Simulation summary

Formula  Space group  System  Method  Remark  Result
MgPtO3  R3c  holes  r2SCAN+SOC  The undoped crystal's own electrons and holes change the coefficient by 10 μV/K or more up to 10¹⁸ per cm³ at 900 K, and the second set's often at heavier doping and lower temperature too. Those values hang on the gap, and on giving electrons and holes the same relaxation time. r2SCAN usually makes a gap too narrow. HSE06 gives these bands a gap of 2.71 eV  300 K Seebeck coefficient when doped to 1e+18 carriers per cubic centimeter 692 μV/K; 300 K Seebeck coefficient when doped to 1e+19 carriers per cubic centimeter 494 μV/K; 300 K Seebeck coefficient when doped to 1e+20 carriers per cubic centimeter 299 μV/K; 300 K Seebeck coefficient when doped to 1e+21 carriers per cubic centimeter 124 μV/K
Mg₆PtIn₃  Pnnm  -  DFT-r2SCAN  -  density of states at the Fermi energy 0.33 per eV per atom
L12 MnPt3  Pm-3m  -  DFT-r2SCAN  -  formation energy from the elements -0.52 eV/atom
CuCdGaSe3  Cm  (31-2) surface  DFT-r2SCAN  -  surface formation energy 0.43 J m⁻²
LaMg₂Pt₄Al  R3̄m  -  DFT-r2SCAN  -  per-atom electron population of the occupied Al(3p) states 2.3; normalized first moment of the occupied Al 3p projected density of states about EF -4.74 eV
Zn₂Sn₂As₃P  C2  -  r2SCAN+rVV10 and r2SCAN  -  elastic stiffness C11 117 GPa; elastic stiffness C12 50.9 GPa; elastic stiffness C13 35.6 GPa; elastic stiffness C22 100 GPa; elastic stiffness C23 51.6 GPa; elastic stiffness C33 116 GPa
Ba₂Re₂O₉  Pnma  -  DFT-HSE06  -  calculated minimum direct band gap 3.74 eV; calculated band gap in the presence of spin-orbit coupling 3.72 eV
EuCmZrVO6  Cm  -  DFT-HSE06  -  calculated minimum direct band gap 0.86 eV
SrCa₃Co  P2₁/m  -  DFT-r2SCAN  -  magnitude of the Co quadrupole coupling constant 26.8 MHz; frequency of the uppermost Co NQR line 5.45 MHz
LaNiZn₂Ga  P4/mmm  -  DFT-r2SCAN  -  magnitude of the Zn quadrupole coupling constant 26.4 MHz; frequency of the uppermost Zn NQR line 7.90 MHz; electric field gradient (EFG) Vzz at gallium nuclei -12.4 ×10²¹ V/m²; EFG asymmetry parameter η at the Ga site 0.00; magnitude of the Ga quadrupole coupling constant 51.1 MHz; frequency of the uppermost Ga NQR line 25.6 MHz
TiSi₃C₄  Cm  -  DFT-r2SCAN  -  mean bond length between the Ti site and its 4 nearest neighbours 2.016 Å
L12 NbRh₃(110) on hexagonal AlN(112̄0)  -  -  r2SCAN+rVV10  -  minimum distance across the interface d_min 2.06 Å
irarsite (IrAsS)  P2₁3  -  r2SCAN+SOC  -  undoped Seebeck coefficient at 900 K 155 μV/K
Bi₂GeO₅  Cmc2₁  +1.5% biaxial strain in the (100) plane  DFT-PBEsol  -  static dielectric constant ε0 31.5
YPdCu₄  F4̄3m  -  DFT-r2SCAN  -  per-atom electron population of the occupied Y(4d) states 2.4; normalized first moment of the occupied Y 4d projected density of states about EF -2.83 eV; per-atom electron population of the occupied Pd(4d) states 9.4; normalized first moment of the occupied Pd 4d projected density of states about EF -2.77 eV; per-atom electron population of the occupied Cu(3d) states 9.7; normalized first moment of the occupied Cu 3d projected density of states about EF -3.19 eV
amorphous Ta0.8Zr0.2O2.4 on SiGe3  -  -  r2SCAN with hybrid band edges  a learned potential made the glass; this method failed its lab check  conduction band lineup (insulator measured from the semiconductor) 1.253 eV; valence band lineup (semiconductor measured from the insulator) 3.492 eV
a-La₀.₅₃Zr₀.₄Ta₀.₀₇O₁.₇₇  -  -  r2SCAN+rVV10  a learned potential made the glass; this method failed its lab check; its conductivities tend to be low  κ at 300 K in the Allen-Feldman model 0.787 W m-1 K-1; thermal diffusivity at 300 K 0.350 mm²/s
CuGaGeTe₄  I4̄  at 300 K  r2SCAN+rVV10  -  frequency below which phonons contribute 50% of κL in 100 nm grains 42 cm⁻¹; frequency below which phonons contribute 90% of κL in 100 nm grains 74 cm⁻¹
K₃PrPm₂O₆  C2/m  -  DFT-r2SCAN  -  avg. Bader vol. (K) 19.5 Å3; avg. Bader vol. (Pr) 17.9 Å3; avg. Bader vol. (Pm) 16.6 Å3; avg. Bader vol. (O) 17.0 Å3
C₃₈H₃₈O₄  P1̄  -  r2SCAN+rVV10 shifted to the HSE06 gap  -  static index of refraction (electronic only) 1.79; ion-clamped dielectric constant 3.21; refractive index at a wavelength of 589 nm 1.85; double refraction at long wavelengths 0.282; birefringence (λ = 589 nm) 0.345; Abbe coefficient 17
Ca₂WO₅  C2  -  DFT-r2SCAN  -  avg. Bader vol. (Ca) 12.8 Å3; avg. Bader vol. (W) 9.1 Å3; avg. Bader vol. (O) 17.0 Å3
Ta₃AlB₈  P6/mmm  -  DFT-r2SCAN  -  DOS at EF with SOC 0.23 per eV per atom; E_coh with spin-orbit coupling 6.82 eV/atom
Cs2RbGe2Br7  C2/m  Ba on Cs's site  r2SCAN+rVV10 with HSE06 band edges  further charges may be stable  (+1/0) defect level above the top of the valence band 1.43 eV; (+1/0) defect level below the bottom of the conduction band 0.34 eV
TiCrGeC  P-3m1  -  DFT-r2SCAN  -  avg. Bader vol. (Ti) 9.2 Å3; avg. Bader vol. (Cr) 9.5 Å3; avg. Bader vol. (Ge) 20.4 Å3; avg. Bader vol. (C) 11.8 Å3